Q: What does HSE06 give for Nb4Mo2SiGe3 in Amm2?
A: The unit cell volume is 315.9 Å³, the number of formula units Z is 2 and the volume per atom is 15.79 Å³.

Task: estimate the MS-PBEl result for Ti4GaSn in P-6m2.
Answer: unit cell volume 102.9 Å³ and number of atoms in the cell 6

Task: estimate the r2SCAN+rVV10 result for Pt5S2Br6 in Immm.
Answer: unit cell volume (26 atoms) 615.9 Å³ and volume per atom 23.69 Å³

Q: What does PBE give for rutile GeO2 in P42/mnm?
A: The unit cell volume is 58.52 Å³ and the number of atoms in the cell is 6.

Task: estimate the r2SCAN+rVV10 result for CsBeBr3 in R3m.
Answer: unit cell volume (hexagonal axes) 491.8 Å³, number of formula units Z 3 and volume per atom 32.79 Å³

Task: estimate the PBE result for TaNbAsP in Imm2.
Answer: unit cell volume 134.2 Å³ and number of atoms in the cell 8

Q: What does r2SCAN give for TlLaO3 in P63cm?
A: The unit cell volume (Z = 6) is 497.7 Å³.

Q: What does r2SCAN give for ScMn6Ge6 in P6/mmm?
A: The unit cell volume (Z = 1) is 184.0 Å³.

Q: What does HSE06 give for GeSi4C5 in I-4m2?
A: The unit cell volume (20 atoms) is 211.6 Å³.

Task: estimate the r2SCAN+rVV10 result for Sr2Y3O3N2 in I4/mmm.
Answer: unit cell volume (20 atoms) 304.4 Å³ and volume per atom 15.22 Å³

Q: What does PBE+D3(BJ) give for Mo3ReS8 in P-6m2?
A: The unit cell volume is 205.6 Å³ and the number of atoms in the cell is 12.

Task: estimate the RPBE result for RuPdIrSi6 in P3m1.
Answer: unit cell volume (9 atoms) 143.0 Å³